Simulation summary

Compound  Space group  Method  Volume of the conventional unit cell (hexagonal axes, 57 atoms) [Å³]
rhombohedral Y₆WS₁₂  R3̄, no. 148  DFT-r2SCAN  1329